DFT results

Within DFT (r2SCAN), LaCm2N3 [C2/m] is found to have an on-site magnetic moment m_La of 0.06 μB. LaY3 [Cmcm] was studied in DFT (r2SCAN), where its on-site magnetic moment m_La equals 0.22 μB. Within DFT (r2SCAN), ScCoNi [Imma] is found to have an on-site magnetic moment m_Sc of -0.26 μB, an on-site magnetic moment m_Co of 1.43 μB and an on-site magnetic moment m_Ni of 0.24 μB. Within DFT (r2SCAN), TaFeNi14 [P4/mmm] is found to have an on-site magnetic moment m_Ta of -0.12 μB and an on-site magnetic moment m_Fe of 3.28 μB.